1. τ-Co23B6, at 600 K: r2SCAN meta-GGA cubic forces at classical thermal displacements percent of harmonic 23, four phonon percent of heat carrying phonons scattering 9, tunnelling percent of conductivity 15
2. Sr8RuIr3O16 (space group I-4, #82): r2SCAN meta-GGA nearest neighbours (Ru–O) 1.94 Å, nearest neighbours (Ir–O) 1.98 Å, nearest neighbours (Sr–O) 2.44 Å